Simulation summary

- (001) tetragonal RhNi2P surface (No. 82): r²SCAN surface energy 1.82 J/m²
- tetragonal NpCl4 (neptunium tetrachloride) (No. 141), (100) face, outermost layer Cl, subsurface NpCl2: r2SCAN+rVV10 surface energy 0.22 J/m²
- (100) tetragonal Os4CeB4 surface (No. 86), outermost layer a half layer of Ce, subsurface Os: r²SCAN surface energy 2.52 J/m²
- (101) monoclinic Cr3Te4 surface: r²SCAN surface energy 0.27 J/m²
- (111) tetragonal Be31ZnO32 surface (No. 115): r²SCAN (remark: may be polar) surface energy 2.87 J/m²
- Cs2LiAs7 (R3m), (01-15) surface: r2SCAN+rVV10 (remark: perhaps lowered by a distortion) surface energy 0.26 J/m²
- (110) monoclinic NaSbI4 surface (No. 13): r2SCAN+rVV10 surface energy 0.18 J/m²
- (101) tetragonal Al4Nb2Y surface (No. 139), outermost layer a half layer of Y, subsurface Nb: r²SCAN surface energy 1.87 J/m²